Simulation summary

Formula	Functional	Modulus of rigidity (G) [GPa]	Young's modulus (Y) [GPa]
orthorhombic Cr2Mo3O12	r2SCAN+U	34	81